r2SCAN+rVV10 with HSE06 band edges run on GaPoBr [P21/c], Br vacancy finished: zero phonon line (hole capture at charge 0) = 1.10 eV, relaxation energy (hole capture at charge 0) = 0.68 eV, mean phonon energy (hole capture at charge 0) = 12 meV, lower bound on the Huang Rhys factor (hole capture at charge 0) = 56.8, classical barrier to nonradiative capture (hole capture at charge 0) = 0.06 eV
r2SCAN with HSE06 band edges run on ordered Ga0.5Al0.5P [No. 122], V_{Ga} center (remark: further charges may be stable) finished: zero phonon line (hole capture at charge 0) = 1.52 eV, relaxation energy (hole capture at charge 0) = 0.42 eV, mean phonon energy (hole capture at charge 0) = 28 meV, lower bound on the Huang Rhys factor (hole capture at charge 0) = 15.2, classical barrier to nonradiative capture (hole capture at charge 0) = 0.71 eV, emission peak if radiative (hole capture at charge 0) = 1.10 eV
r2SCAN with HSE06 band edges run on TaYBa2O6 [No. 225], Ta_{Y} center (remark: The perfect crystal gains by a distortion that a defect or a carrier set off in another calculation, so it is probably unstable at 0 K, and these numbers are for the undistorted form) finished: zero phonon line (hole capture at charge +1) = 4.60 eV, relaxation energy (hole capture at charge +1) = 1.15 eV, mean phonon energy (hole capture at charge +1) = 73 meV, lower bound on the Huang Rhys factor (hole capture at charge +1) = 15.7, classical barrier to nonradiative capture (hole capture at charge +1) = 2.58 eV, emission peak if radiative (hole capture at charge +1) = 3.45 eV
r2SCAN with HSE06 band edges run on K2ZrB2O6 [No. 166], Nb_{Zr} center finished: zero phonon line (hole capture at charge 0) = 3.22 eV, relaxation energy (hole capture at charge 0) = 0.94 eV, mean phonon energy (hole capture at charge 0) = 119 meV, lower bound on the Huang Rhys factor (hole capture at charge 0) = 7.9, emission peak if radiative (hole capture at charge 0) = 2.27 eV
r2SCAN with HSE06 band edges run on Sr5Ge2N6 [No. 15], V_{N} center, site 8f at 0.22 0.07 0.44 finished: zero phonon line (electron capture at charge +2) = 1.74 eV, relaxation energy (electron capture at charge +2) = 0.66 eV, mean phonon energy (electron capture at charge +2) = 49 meV, lower bound on the Huang Rhys factor (electron capture at charge +2) = 13.4, classical barrier to nonradiative capture (electron capture at charge +2) = 0.44 eV, emission peak if radiative (electron capture at charge +2) = 1.08 eV
r2SCAN+rVV10 with HSE06 band edges run on ScAgBaTe2Se [No. 63], V_{Te} center (remark: further charges may be stable; By its imaginary polar vibration the perfect crystal would distort at 0 K, and these numbers are for the undistorted form) finished: zero phonon line (electron capture at charge +1) = 0.70 eV, relaxation energy (electron capture at charge +1) = 0.47 eV, mean phonon energy (electron capture at charge +1) = 13 meV, lower bound on the Huang Rhys factor (electron capture at charge +1) = 35.1, classical barrier to nonradiative capture (electron capture at charge +1) = 0.03 eV
r2SCAN with HSE06 band edges run on Ca2SrO3 [No. 164], O_{i} center finished: zero phonon line (hole capture at charge -2) = 2.83 eV, relaxation energy (hole capture at charge -2) = 1.23 eV, mean phonon energy (hole capture at charge -2) = 36 meV, lower bound on the Huang Rhys factor (hole capture at charge -2) = 34.1, classical barrier to nonradiative capture (hole capture at charge -2) = 0.53 eV, emission peak if radiative (hole capture at charge -2) = 1.61 eV
r2SCAN with HSE06 band edges run on ceria (CeO2) [Fm-3m], interstitial Cr (remark: further charges may be stable) finished: zero phonon line (electron capture at charge +4) = 1.97 eV, relaxation energy (electron capture at charge +4) = 0.64 eV, mean phonon energy (electron capture at charge +4) = 44 meV, lower bound on the Huang Rhys factor (electron capture at charge +4) = 14.7, classical barrier to nonradiative capture (electron capture at charge +4) = 0.68 eV, emission peak if radiative (electron capture at charge +4) = 1.32 eV
r2SCAN with HSE06 band edges run on SrZrO3 [Pnma], La on Sr's site (remark: further charges may be stable) finished: zero phonon line (hole capture at charge 0) = 5.15 eV, mean phonon energy (hole capture at charge 0) = 66 meV, emission peak if radiative (hole capture at charge 0) = 4.41 eV
r2SCAN with HSE06 band edges run on BaIn2O4 [P21/m], interstitial O finished: zero phonon line (hole capture at charge -1) = 2.24 eV, relaxation energy (hole capture at charge -1) = 2.22 eV
r2SCAN with HSE06 band edges run on Tm4O7BCl [No. 14], O_{Cl} center finished: zero phonon line (electron capture at charge 0) = 4.77 eV, relaxation energy (electron capture at charge 0) = 1.69 eV, mean phonon energy (electron capture at charge 0) = 50 meV, lower bound on the Huang Rhys factor (electron capture at charge 0) = 34.0, classical barrier to nonradiative capture (electron capture at charge 0) = 1.40 eV, emission peak if radiative (electron capture at charge 0) = 3.08 eV
r2SCAN with HSE06 band edges run on wolframite-type TaGaO4, Ti_{Ta} center (remark: further charges may be stable) finished: zero phonon line (electron capture at charge 0) = 3.99 eV, relaxation energy (electron capture at charge 0) = 1.26 eV, mean phonon energy (electron capture at charge 0) = 54 meV, lower bound on the Huang Rhys factor (electron capture at charge 0) = 23.4, classical barrier to nonradiative capture (electron capture at charge 0) = 1.47 eV, emission peak if radiative (electron capture at charge 0) = 2.73 eV
r2SCAN with HSE06 band edges run on TiSrO3 [No. 99], N_{O} center, site 1b at 0.5 0.5 0.02 (remark: further charges may be stable; By its imaginary polar vibration the perfect crystal would distort at 0 K, and these numbers are for the undistorted form) finished: zero phonon line (electron capture at charge 0) = 2.04 eV, relaxation energy (electron capture at charge 0) = 1.07 eV, mean phonon energy (electron capture at charge 0) = 62 meV, lower bound on the Huang Rhys factor (electron capture at charge 0) = 17.4, classical barrier to nonradiative capture (electron capture at charge 0) = 0.22 eV, emission peak if radiative (electron capture at charge 0) = 0.96 eV
r2SCAN with HSE06 band edges run on Ga7AlP8 [F-43m], interstitial P finished: zero phonon line (hole capture at charge -1) = 1.29 eV, relaxation energy (hole capture at charge -1) = 0.23 eV, mean phonon energy (hole capture at charge -1) = 36 meV, lower bound on the Huang Rhys factor (hole capture at charge -1) = 6.3, classical barrier to nonradiative capture (hole capture at charge -1) = 1.25 eV, emission peak if radiative (hole capture at charge -1) = 1.06 eV
r2SCAN with HSE06 band edges run on Be2BaSi2O7 [No. 31], V_{Ba} center finished: zero phonon line (electron capture at charge -1) = 5.34 eV, relaxation energy (electron capture at charge -1) = 1.39 eV, mean phonon energy (electron capture at charge -1) = 91 meV, lower bound on the Huang Rhys factor (electron capture at charge -1) = 15.2, classical barrier to nonradiative capture (electron capture at charge -1) = 2.83 eV, emission peak if radiative (electron capture at charge -1) = 3.96 eV
r2SCAN with HSE06 band edges run on Bi4AgF13 [No. 82], Bi_{Ag} center (remark: further charges may be stable) finished: zero phonon line (hole capture at charge +1) = 3.36 eV, relaxation energy (hole capture at charge +1) = 1.69 eV, mean phonon energy (hole capture at charge +1) = 35 meV, lower bound on the Huang Rhys factor (hole capture at charge +1) = 49.0, classical barrier to nonradiative capture (hole capture at charge +1) = 0.41 eV, emission peak if radiative (hole capture at charge +1) = 1.67 eV
r2SCAN with HSE06 band edges run on RbTmO2 [R-3m], Rb vacancy (remark: further charges may be stable) finished: zero phonon line (electron capture at charge 0) = 4.29 eV, relaxation energy (electron capture at charge 0) = 0.94 eV, mean phonon energy (electron capture at charge 0) = 42 meV, lower bound on the Huang Rhys factor (electron capture at charge 0) = 22.5, classical barrier to nonradiative capture (electron capture at charge 0) = 2.96 eV, emission peak if radiative (electron capture at charge 0) = 3.35 eV
r2SCAN with HSE06 band edges run on Co2CaO4 [No. 62], Ni_{Co} center, site 4c at 0.06 0.25 0.39 finished: zero phonon line (electron capture at charge 0) = 1.81 eV, relaxation energy (electron capture at charge 0) = 0.15 eV, emission peak if radiative (electron capture at charge 0) = 1.65 eV, emission width at 300 K (electron capture at charge 0) = 0.21 eV
r2SCAN+rVV10 with HSE06 band edges run on In2Li2SiSe6 [No. 9], Cr_{Li} center, site 4a at 0 0.1 0 finished: zero phonon line (hole capture at charge 0) = 1.71 eV, relaxation energy (hole capture at charge 0) = 0.26 eV, mean phonon energy (hole capture at charge 0) = 24 meV, lower bound on the Huang Rhys factor (hole capture at charge 0) = 10.8, classical barrier to nonradiative capture (hole capture at charge 0) = 2.00 eV, emission peak if radiative (hole capture at charge 0) = 1.45 eV
r2SCAN with HSE06 band edges run on SnTi2O6 [No. 162], Ti_{i} center (remark: further charges may be stable) finished: zero phonon line (hole capture at charge +3) = 3.29 eV, relaxation energy (hole capture at charge +3) = 0.89 eV, mean phonon energy (hole capture at charge +3) = 74 meV, lower bound on the Huang Rhys factor (hole capture at charge +3) = 12.0, classical barrier to nonradiative capture (hole capture at charge +3) = 1.61 eV, emission peak if radiative (hole capture at charge +3) = 2.40 eV
r2SCAN with HSE06 band edges run on Ag10Si4O13 [P-1], Ag vacancy, site 2i at 0.21 0.17 0.56 (remark: further charges may be stable) finished: zero phonon line (electron capture at charge 0) = 0.81 eV, relaxation energy (electron capture at charge 0) = 0.53 eV, mean phonon energy (electron capture at charge 0) = 53 meV, classical barrier to nonradiative capture (electron capture at charge 0) = 0.04 eV
r2SCAN+rVV10 with HSE06 band edges run on Cd3Te2Se [No. 9], Se_{i} center finished: zero phonon line (electron capture at charge +1) = 1.18 eV, relaxation energy (electron capture at charge +1) = 0.70 eV, emission peak if radiative (electron capture at charge +1) = 0.48 eV, emission width at 300 K (electron capture at charge +1) = 0.45 eV
r2SCAN with HSE06 band edges run on orthorhombic AlLi3F6, F_{i} center finished: zero phonon line (electron capture at charge 0) = 7.76 eV, relaxation energy (electron capture at charge 0) = 3.45 eV, emission peak if radiative (electron capture at charge 0) = 4.31 eV, emission width at 300 K (electron capture at charge 0) = 1.16 eV
r2SCAN with HSE06 band edges run on 4H-SiC [P63mc], interstitial Mn (remark: further charges may be stable) finished: zero phonon line (electron capture at charge +2) = 2.15 eV, relaxation energy (electron capture at charge +2) = 0.29 eV, mean phonon energy (electron capture at charge +2) = 93 meV, lower bound on the Huang Rhys factor (electron capture at charge +2) = 3.1, classical barrier to nonradiative capture (electron capture at charge +2) = 2.95 eV, emission peak if radiative (electron capture at charge +2) = 1.86 eV
r2SCAN with HSE06 band edges run on MoN2 [No. 194], V_{Mo} center (remark: further charges may be stable) finished: zero phonon line (hole capture at charge -2) = 0.82 eV, relaxation energy (hole capture at charge -2) = 0.06 eV, emission peak if radiative (hole capture at charge -2) = 0.76 eV, emission width at 300 K (hole capture at charge -2) = 0.13 eV
r2SCAN with HSE06 band edges run on InF3 [R-3c], interstitial In (remark: further charges may be stable) finished: zero phonon line (hole capture at charge +2) = 4.15 eV, relaxation energy (hole capture at charge +2) = 1.46 eV, mean phonon energy (hole capture at charge +2) = 46 meV, lower bound on the Huang Rhys factor (hole capture at charge +2) = 32.1, classical barrier to nonradiative capture (hole capture at charge +2) = 1.23 eV, emission peak if radiative (hole capture at charge +2) = 2.69 eV
r2SCAN with HSE06 band edges run on 2H-ScCuO2, Mg_{Cu} center (remark: further charges may be stable) finished: zero phonon line (hole capture at charge -1) = 2.53 eV, relaxation energy (hole capture at charge -1) = 0.83 eV, mean phonon energy (hole capture at charge -1) = 49 meV, classical barrier to nonradiative capture (hole capture at charge -1) = 0.88 eV, emission peak if radiative (hole capture at charge -1) = 1.71 eV, emission width at 300 K (hole capture at charge -1) = 0.55 eV
DD-RSH-CAM run on YAG (Al5Y3O12), V_{O} center (remark: further charges may be stable) finished: zero phonon line (hole capture at charge +1) = 4.90 eV, relaxation energy (hole capture at charge +1) = 2.05 eV, mean phonon energy (hole capture at charge +1) = 54 meV, lower bound on the Huang Rhys factor (hole capture at charge +1) = 37.8, classical barrier to nonradiative capture (hole capture at charge +1) = 0.98 eV, emission peak if radiative (hole capture at charge +1) = 2.84 eV
r2SCAN with HSE06 band edges run on RbZn2(HPO4)(PO4) [P-1], Cl on O's site, site 2i at 0.46 0.73 0.98 finished: zero phonon line (hole capture at charge -1) = 3.34 eV, relaxation energy (hole capture at charge -1) = 1.89 eV, mean phonon energy (hole capture at charge -1) = 41 meV, classical barrier to nonradiative capture (hole capture at charge -1) = 0.28 eV, emission peak if radiative (hole capture at charge -1) = 1.45 eV, emission width at 300 K (hole capture at charge -1) = 0.81 eV
hybrid DFT (HSE06) run on α-Al2O3 [R-3c], Fe on Al's site finished: zero phonon line (hole capture at charge -1) = 4.14 eV, relaxation energy (hole capture at charge -1) = 1.11 eV, mean phonon energy (hole capture at charge -1) = 90 meV, lower bound on the Huang Rhys factor (hole capture at charge -1) = 12.3, classical barrier to nonradiative capture (hole capture at charge -1) = 2.08 eV, emission peak if radiative (hole capture at charge -1) = 3.03 eV
r2SCAN with HSE06 band edges run on AgLa3SiSe7 [No. 173], V_{Ag} center finished: zero phonon line (electron capture at charge 0) = 1.79 eV, relaxation energy (electron capture at charge 0) = 0.41 eV, mean phonon energy (electron capture at charge 0) = 14 meV, emission peak if radiative (electron capture at charge 0) = 1.38 eV, emission width at 300 K (electron capture at charge 0) = 0.35 eV
r2SCAN with HSE06 band edges run on LaSb3O9 [No. 63], V_{O} center, site 16h at 0.2 0.11 0.1 (remark: further charges may be stable) finished: zero phonon line (hole capture at charge 0) = 2.26 eV, relaxation energy (hole capture at charge 0) = 1.14 eV, mean phonon energy (hole capture at charge 0) = 53 meV, lower bound on the Huang Rhys factor (hole capture at charge 0) = 21.6, classical barrier to nonradiative capture (hole capture at charge 0) = 0.27 eV, emission peak if radiative (hole capture at charge 0) = 1.12 eV